Computed values

Interstitial H in Ba2Si [Pnma] was studied in HSE06, where its transition level above valence band (+1/0) equals 0.30 eV and its transition level below conduction band (+1/0) equals 0.00 eV.

Bi_Hf in HfO2 [Pca21, #29] was studied in HSE06 (remark: further charges may be stable), where its transition level above valence band (+1/-1) equals 1.84 eV and its transition level below conduction band (+1/-1) equals 4.24 eV.

Ta on Mg's site in corundum-type Mg4Ta2O9 [P-3c1] (site 4d at 1/3 2/3 0.31) was studied in r2SCAN with HSE06 band edges, where its transition level above valence band (+3/+2) equals 4.10 eV, its transition level below conduction band (+3/+2) equals 1.86 eV, its transition level above valence band (+2/+1) equals 4.20 eV, its transition level below conduction band (+2/+1) equals 1.75 eV, its transition level above valence band (+1/0) equals 4.95 eV and its transition level below conduction band (+1/0) equals 1.01 eV.

Within DD-RSH-CAM, C_P in Zn2GeSiP4 [I-4, #82] is found to have a transition level above valence band (0/-1) of 0.04 eV and a transition level below conduction band (0/-1) of 1.92 eV.